When orthorhombic Mg1 Ni2 O3 [Immm, no. 71] is calculated with r2SCAN+U, the S_vib(50 K) is 1.8 J/(mol K), the S_vib(100 K) is 15.0 J/(mol K), the S_vib(200 K) is 58.8 J/(mol K), the S_vib(298 K) is 100.2 J/(mol K), the S_vib(600 K) is 192.0 J/(mol K) and the S_vib(1000 K) is 265.2 J/(mol K).
We ran DFT-r2SCAN on tetragonal Ga8 La2 Pt1 [P4/mmm, no. 123] and found that its energy above hull (E_hull) is 157 meV atom⁻¹, its energy of cohesion is 3.85 eV per atom, its total DOS at the Fermi energy is 0.35 per eV per atom, its bare Sommerfeld coefficient is 9.0 mJ/(mol K²), its crystallographic density Dx is 7.56 g cm⁻³ and its formation energy with SOC is -0.553 eV per atom.
We ran DFT-r2SCAN on LaAg8Se6 [R-3] and found that its energy above hull (E_hull) is 78 meV atom⁻¹, its energy of cohesion is 3.24 eV per atom, its total DOS at the Fermi energy is 0.47 per eV per atom, its bare Sommerfeld coefficient is 16.7 mJ/(mol K²) and its crystallographic density Dx is 6.75 g cm⁻³.
We ran r2SCAN+rVV10 on monoclinic Sb6 Y5 Zr1 [C2/m, no. 12] and found that its energy above hull (E_hull) is 22 meV atom⁻¹, its energy of cohesion is 4.99 eV per atom, its total DOS at the Fermi energy is 0.22 per eV per atom, its bare Sommerfeld coefficient is 6.4 mJ/(mol K²), its crystallographic density Dx is 6.14 g cm⁻³ and its formation energy with SOC is -1.290 eV per atom.